Task: estimate the r2SCAN meta-GGA result for Cu$_{2}$Na$_{2}$S$_{3}$ in C2/m.
Answer: energy above the convex hull 23 meV atom⁻¹, E$_{coh}$ 3.41 eV atom⁻¹, Fermi-level density of states 0.59 per eV per atom, γ$_{band}$ 9.66 mJ/(mol K²) and density 3.56 g/cm³

Q: What does r2SCAN meta-GGA give for Er$_{4}$FNa$_{5}$O$_{16}$Si$_{4}$ in I-4?
A: The heat capacity C$_{v}$ at 50 K is 90 J/(mol K), the heat capacity C$_{v}$ at 100 K is 255 J/(mol K), the heat capacity C$_{v}$ at 200 K is 450 J/(mol K), the heat capacity C$_{v}$ at 298 K is 552 J/(mol K), the heat capacity C$_{v}$ at 600 K is 678 J/(mol K) and the heat capacity C$_{v}$ at 1000 K is 720 J/(mol K).

Q: What does r2SCAN meta-GGA give for VNi2Pt8 in C2/m?
A: The energy above the convex hull is 32 meV atom⁻¹, the E$_{coh}$ is 5.64 eV atom⁻¹, the Fermi-level density of states is 0.99 per eV per atom, the γ$_{band}$ is 25.7 mJ/(mol K²), the density is 18.14 g/cm³ and the formation energy with SOC is -0.228 eV atom⁻¹.

Task: estimate the r2SCAN+DMFT at 600 K with a fixed double counting result for CoNiV$_{6}$ in Pm-3 (double counting: fixed, bands: r2scan, kelvin: 600).
Answer: magnetic-ion character at the poorer band edge in DMFT, set to 0 if gapless or if a wide band determines the gap 0.00 % and electronic heat capacity coefficient by DMFT 20.0 mJ/(mol K²)

Q: What does PBEsol+DMFT give for GaV in Cmcm?
A: The Sommerfeld constant is 3.346 mJ/(mol K²).

Task: estimate the r2SCAN+rVV10 result for Ba4Se3Cl in I4/mmm.
Answer: energy above the convex hull 7 meV atom⁻¹, E$_{coh}$ 4.66 eV atom⁻¹, Fermi-level density of states 0.27 per eV per atom, γ$_{band}$ 5.20 mJ/(mol K²) and density 4.91 g/cm³

Q: What does r2SCAN meta-GGA give for Au$_{5}$Pd$_{3}$ in Cmmm?
A: The energy above the convex hull is 10 meV atom⁻¹, the E$_{coh}$ is 3.77 eV atom⁻¹, the Fermi-level density of states is 0.33 per eV per atom, the γ$_{band}$ is 6.24 mJ/(mol K²), the density is 16.42 g/cm³ and the formation energy with SOC is -0.106 eV atom⁻¹.

Q: What does r2SCAN+rVV10 give for copper(II) tetrachlorogallate (CuGa2Cl8) in P2$_{1}$/c?
A: The heat capacity C$_{v}$ at 50 K is 102 J/(mol K), the heat capacity C$_{v}$ at 100 K is 170 J/(mol K), the heat capacity C$_{v}$ at 200 K is 231 J/(mol K), the heat capacity C$_{v}$ at 298 K is 252 J/(mol K), the heat capacity C$_{v}$ at 600 K is 268 J/(mol K) and the heat capacity C$_{v}$ at 1000 K is 272 J/(mol K).